Calculated properties

| compound | symmetry | theory | result |
|---|---|---|---|
| ScW5Mo6 | Immm | DFT-r2SCAN | imaginary dielectric function ε2 (interband only) at 0.5 eV 66; imaginary dielectric function ε2 (interband only) at 0.75 eV 44; imaginary dielectric function ε2 (interband only) at 1 eV 37; imaginary dielectric function ε2 (interband only) at 1.25 eV 35; imaginary dielectric function ε2 (interband only) at 1.5 eV 33; imaginary dielectric function ε2 (interband only) at 2 eV 24 |
| Ti3Nb2Ge3 | P63/mcm | DFT-r2SCAN | imaginary dielectric function ε2 (interband only) at 3 eV 12; imaginary dielectric function ε2 (interband only) at 5 eV 12 |
| Mg2Rh2PdZn5 | P4/mbm, no. 127 | DFT-r2SCAN | imaginary dielectric function ε2 (interband only) at 3 eV 9.4; imaginary dielectric function ε2 (interband only) at 5 eV 7.0 |
| La4Rh3Ga | Pmm2, no. 25 | DFT-r2SCAN | imaginary dielectric function ε2 (interband only) at 3 eV 15; imaginary dielectric function ε2 (interband only) at 5 eV 7.2 |